Simulation summary

| crystal | space group | system | experiment | method | remark | result |
|---|---|---|---|---|---|---|
| Ba₈As₃PBr₄ | No. 166 | - | - | r2SCAN+rVV10 | - | ΔH_f -1.9 eV atom⁻¹ |
| zinc-blende GaN | F-43m | - | - | r²SCAN | signs depend on the cell's orientation | piezoelectric coefficient d14 2.2 pC/N |
| ordered Sn₀.₇₅Ge₀.₂₅O₂ | No. 71 | at 300 K | - | r²SCAN | - | heat-carrier mean free path (median) 65 nm; median group velocity v_g of the heat carriers 3.7 km s⁻¹; median phonon lifetime (heat-carrying modes) 16 ps |
| LaAu₄In₅ | No. 12 | - | - | r²SCAN | - | density of states at the Fermi energy including spin-orbit interaction 0.45 per eV per atom |
| KBaTa₂O₆ | No. 225 | - | - | r²SCAN | - | ΔH_f -3.1 eV atom⁻¹ |
| Y₃Ir₃Zn | No. 63 | - | - | r²SCAN | - | ΔH_f -0.8 eV atom⁻¹ |
| SrNi₅Si₃ | No. 63 | - | - | r²SCAN | - | N(E_F) 0.44 per eV per atom |
| KNaY2Cl8 | P2/m | - | - | r2SCAN+rVV10 | - | energy above hull (E_hull) 53 meV atom⁻¹; cohesive energy 4.29 eV atom⁻¹; crystal density 2.53 g/cm^3 |
| cuprite Cu₂O(110)/rhombohedral KPrS₂(101̄4) interface | - | - | - | r2SCAN+rVV10 | - | W_sep 1.43 J/m²; minimum distance across the interface d_min 2.08 Å; potential step due to the interface dipole 0.619 eV |
| Sr₃PdAs₄ | No. 71 | - | - | r2SCAN+rVV10 | - | cell volume per atom 27 Å3/atom |
| LiNiSnO₄ | No. 74 | - | - | r2SCAN+U | - | energy above hull (E_hull) 40 meV atom⁻¹; crystal density 5.36 g/cm^3; SOC-corrected formation energy -1.664 eV atom⁻¹ |
| Sr₃Ca₃TiS₈ | No. 166 | at 300 K | - | r2SCAN+rVV10 | - | upper cut-off frequency enclosing 50% of the integrated spectral thermal conductivity κ(ω) for 100 nm grains 63 1/cm; upper cut-off frequency enclosing 90% of the integrated spectral thermal conductivity κ(ω) for 100 nm grains 172 1/cm |
| Sc₈PdAu₂ | No. 12 | - | - | r²SCAN | - | bulk modulus B_0 81 GPa |
| ZnAs₂ (zinc diarsenide) | No. 98 | - | ZnAs2 (monoclinic, P21/c): hole mass 2.45 m_e | r²SCAN | - | electron density-of-states effective mass 0.24 mₑ; electron effective density of states (Nc) at 300 K 3e+18 cm^-3; gap to the next-higher conduction band 1.82 eV; hole mass 0.29 mₑ; m_h* (DOS) 0.28 mₑ; effective density of states in the valence band at 300 K 3.8e+18 cm^-3 |
| Sr2TiAlO6 | Fm-3m | Ba substituting for Sr, 1 in 8 | - | BLYP | doubtful: it includes the strain energy of another functional's geometry | substitutional energy 0.6 eV |
| CrMn₂Co | No. 225 | - | - | r²SCAN | - | local magnetic moment on Cr -2.90 μ_B; local magnetic moment on Mn 3.36 μ_B; local magnetic moment on Co 1.59 μ_B |